First-principles data

## orthorhombic SrAg2GeTe4 (No. 23)
Boltzmann equation in r2SCAN+rVV10 results
average frequency-normalised phonon linewidth at room temperature (Boltzmann transport, r2SCAN): 20.13 %

## ThPd3 (Pm-3m), temperature: 300
Boltzmann equation in r2SCAN results
average frequency-normalised phonon linewidth at room temperature (Boltzmann transport, r2SCAN): 1.22 %
off-diagonal share of the lattice thermal conductivity at room temperature from r2SCAN Boltzmann transport: 1.48 %